DFT results

Within PET-OMAD-S (machine-learned potential), Mo2CoB2 (space group Immm) ((001)-plane biaxial strain: +0.5%) (remark: without LO-TO splitting) is found to have an ω_max(Γ) of 609 1/cm.

Within r2SCAN+D3(BJ), YHBr2 (space group P6_3/mmc) (+2.4% biaxial strain in (0001), no Poisson relaxation) (remark: without LO-TO splitting) is found to have an ω_max(Γ) of 1019 1/cm.

Cu2Ga2STe3 (space group C2) was studied in DFT-HSE06 (remark: without LO-TO splitting), where its ω_max(Γ) equals 311 1/cm.

Within r2SCAN+U, MnIn(BF4)F2 (space group C2) (remark: has imaginary modes; without LO-TO splitting) is found to have an ω_max(Γ) of 1054 1/cm.

Within HISS, KLiCu2Br4 (space group I222) (remark: without LO-TO splitting) is found to have an ω_max(Γ) of 309 1/cm.

Li2CdSiSe2Te2 (space group Fmm2) was studied in MACE-MPA-0 (machine-learned potential) (remark: without LO-TO splitting), where its ω_max(Γ) equals 359 1/cm.

Within r2SCAN+rVV10, Al2BiAs (space group I-42d) (remark: without LO-TO splitting) is found to have an ω_max(Γ) of 360 1/cm.

Within HISS, Cu3Ga (space group Fm-3m) (remark: without LO-TO splitting) is found to have an ω_max(Γ) of 211 1/cm.

Sc2YAl2N5 (space group R3m) (+1.5% biaxial strain in the (0001) plane) was studied in HISS (remark: without LO-TO splitting), where its ω_max(Γ) equals 749 1/cm.

Within DFT-r2SCAN, AgHg2AlS4 (space group I-42m) (remark: without LO-TO splitting) is found to have an ω_max(Γ) of 423 1/cm.

Ba2SiSe2S2 (space group P2_1/m) was studied in r2SCAN+rVV10 (remark: without LO-TO splitting), where its ω_max(Γ) equals 528 1/cm.

Within DFT-r2SCAN, Cr2ZrO8 (space group Pmn2_1) (remark: without LO-TO splitting) is found to have an ω_max(Γ) of 1081 1/cm.

K2Zn2Si8O19 (space group C2) was studied in DFT-r2SCAN (remark: without LO-TO splitting), where its ω_max(Γ) equals 1193 1/cm.

Within DFT-r2SCAN, CaFePN (space group P4/nmm) (remark: without LO-TO splitting) is found to have an ω_max(Γ) of 963 1/cm.

Within rVV10, O1-NiO2 (space group P-3m1) (remark: doubtful: it relaxed to a cell whose proportions differ from the given one's by over 8%; without LO-TO splitting) is found to have an ω_max(Γ) of 617 1/cm.

Within DFT-r2SCAN, KAgF6 (space group R-3m) (remark: without LO-TO splitting) is found to have an ω_max(Γ) of 628 1/cm.

Ba2MnHfO6 (space group Fm-3m) was studied in r2SCAN+U (remark: without LO-TO splitting), where its ω_max(Γ) equals 748 1/cm.

Zr3Co (space group Cmcm) (strained +2.25% in shear between [010] and [001]) was studied in EAM (force field) (remark: doubtful: it relaxed to a cell whose proportions differ from the given one's by over 8%; without LO-TO splitting), where its ω_max(Γ) equals 239 1/cm.

YPdCd4 (space group F-43m) was studied in DFT-PBEsol (remark: without LO-TO splitting), where its ω_max(Γ) equals 247 1/cm.

Within DFT-PBEsol, RbMgBiCl6 (space group P312) (remark: without LO-TO splitting) is found to have an ω_max(Γ) of 285 1/cm.

Within DFT-PBEsol, K2CdSiSe4 (space group I-42m) (remark: without LO-TO splitting) is found to have an ω_max(Γ) of 395 1/cm.

Within vdW-DF, La2AgMg (space group Amm2) (remark: doubtful: it relaxed to a cell whose proportions differ from the given one's by over 8%; without LO-TO splitting) is found to have an ω_max(Γ) of 209 1/cm.

AgCuPbSiTe4 (space group I-4) was studied in DFT-PBEsol (remark: without LO-TO splitting), where its ω_max(Γ) equals 332 1/cm.

Lu2Al2GaN5 (space group R-3m) (uniaxial [1-100] strain of -1.2%) was studied in DFT-r2SCAN (remark: without LO-TO splitting), where its ω_max(Γ) equals 734 1/cm.

Within PET-OMAD-S (machine-learned potential), Cu3AsSe4 (space group I-42m) (+1.6% uniaxial strain along [001]) (remark: without LO-TO splitting) is found to have an ω_max(Γ) of 224 1/cm.

C13H16Ru (space group P-1) (at a pressure of 6 GPa) was studied in r2SCAN+D3(BJ) (remark: without LO-TO splitting), where its ω_max(Γ) equals 3270 1/cm.

AgSbF6 (space group R-3) (at a pressure of 6 GPa) was studied in DFT-HSE06 (remark: without LO-TO splitting), where its ω_max(Γ) equals 667 1/cm.

LiMoP2O7 (space group P2_1) was studied in r2SCAN+U (remark: without LO-TO splitting), where its ω_max(Γ) equals 1212 1/cm.

MgIrLi2 (space group I4/mmm) was studied in PET-MAD-S 1.6 (machine-learned potential) (remark: without LO-TO splitting), where its ω_max(Γ) equals 467 1/cm.

alpha-Bi2Mo3O12 was studied in DFT-r2SCAN (remark: without LO-TO splitting), where its ω_max(Γ) equals 983 1/cm.

TiNiSi3 (space group Cmmm) was studied in MACE-MPA-0 (machine-learned potential) (remark: without LO-TO splitting), where its ω_max(Γ) equals 507 1/cm.

Within r2SCAN+rVV10, orthorhombic SnS (space group Pnma) (remark: without LO-TO splitting) is found to have an ω_max(Γ) of 285 1/cm.